Computed values

Crystal & Symmetry & Theory & Remark & Result \\
\hline
YMn2Ga2 & #139 & MACE-MPA-0 (machine-learned potential) & not the ground state & cell volume 178.1 Å³; number of atoms in the cell 10 \\
RuNbO$_{4}$ & Cmmm, no. 65 & PET-OMat-S (machine-learned potential) & - & volume of the conventional unit cell (Z = 2) 138.6 Å³ \\
Sr2MnOsO6 & I-4 & r2SCAN & - & volume of the conventional unit cell (80 atoms) 956.8 Å³ \\
Ag$_{3}$Rh & P6$_{3}$/mmc, no. 194 & PET-OMat-S (machine-learned potential) & - & unit cell volume 134.9 Å³; number of formula units Z 2 \\
LaFe$_{2}$BiO$_{6}$ & R-3, no. 148 & PBEsol & not the ground state & unit cell volume (hexagonal axes) 443.4 Å³; number of atoms in the cell 30; volume per atom 14.78 Å³ \\
TiMoN$_{2}$ & P-6m2, no. 187 & PBE & - & unit cell volume (Z = 1) 39.69 Å³ \\
CO$_{2}$-III & Cmce, no. 64 & rev-vdW-DF2 & - & unit-cell volume (Z = 4) 171.9 Å³; volume per atom 14.32 Å³ \\
PdPb$_{2}$ & I4/mcm, no. 140 & r2SCAN+rVV10 & - & cell volume 277.8 Å³; number of formula units Z 4 \\
MgBe$_{5}$N$_{4}$ & P6$_{3}$mc, no. 186 & HSE06 & - & unit cell volume (Z = 2) 143.4 Å³ \\
In$_{2}$Al$_{2}$PAs$_{3}$ & Cmm2, no. 35 & r2SCAN & - & volume of the conventional unit cell 396.9 Å³; number of formula units Z 2 \\
GaAlPSb & P3m1 & PET-OMat-S (machine-learned potential) & - & unit cell volume 102.0 Å³; number of atoms in the cell 4; volume per atom 25.50 Å³ \\
Zn$_{2}$AuInTe$_{4}$ & Pc, no. 7 & r2SCAN+rVV10 & - & unit cell volume (16 atoms) 484.3 Å³; volume per atom 30.27 Å³ \\
Sc$_{2}$In$_{3}$Ga$_{3}$N$_{8}$ & P3m1, no. 156 & r2SCAN & - & volume of the unit cell 219.2 Å³; number of formula units Z 1 \\
wurtzite-derived Mg$_{2}$SbN$_{3}$ & Cmc2$_{1}$, no. 36 & r2SCAN & - & unit-cell volume (Z = 4) 323.7 Å³; volume per atom 13.49 Å³ \\
BiMoSbSe$_{5}$ & P1, no. 1 & r2SCAN+rVV10 & - & cell volume V (80 atoms) 2084 Å³; volume per atom 26.05 Å³ \\
PbTiO$_{3}$ & C2/m, no. 12 & N12 & - & unit cell volume 274.8 Å³; number of formula units Z 4 \\
NbNi$_{3}$ & P6$_{3}$/mmc, no. 194 & PBEsol & - & unit cell volume 94.98 Å³; number of formula units Z 2 \\
ScMgAu2 & Fm-3m & r2SCAN & - & conventional cell volume 293.9 Å³; number of formula units Z 4 \\
CoAuNi & I4mm, no. 107 & HSE06 & doubtful: the cell isn't fully relaxed & unit cell volume (6 atoms) 84.08 Å³ \\
MgYZn$_{2}$Ga & I-4m2, no. 119 & r2SCAN & - & conventional cell volume 191.4 Å³; number of atoms in the cell 10; volume per atom 19.14 Å³ \\
Ga$_{2}$In$_{5}$As$_{2}$Sb$_{5}$ & R3m, no. 160 & MACE-MPA-0 (machine-learned potential) & - & unit cell volume (hexagonal axes) 1364 Å³; number of formula units Z 3 \\
Heusler Ni$_{2}$ZrAl & - & r2SCAN & - & cell volume 225.1 Å³; number of atoms in the cell 16 \\
Zr$_{9}$O$_{2}$N$_{4}$ & P-3c1, no. 165 & r2SCAN & - & cell volume (30 atoms) 433.2 Å³ \\
Ba$_{2}$ZnO$_{3}$ & Immm, no. 71 & PBEsol & - & cell volume V (Z = 2) 207.5 Å³ \\